{"formula": "KSc(SO4)2", "sg": "No. 164", "xc": "r2SCAN", "K [GPa]": 23}
{"formula": "TiMoN2", "sg": "No. 123", "xc": "r2SCAN", "K [GPa]": 290}
{"formula": "As3Se4", "sg": "No. 166", "xc": "r2SCAN+rVV10", "remark": "In frozen waves, with the same functional and other k-points, the mode nearest to the one at 92i cm⁻¹ lies at 75i, so that frequency is doubtful", "K [GPa]": 34}
{"formula": "HZO", "sg": "No. 2", "xc": "r2SCAN", "K [GPa]": 185}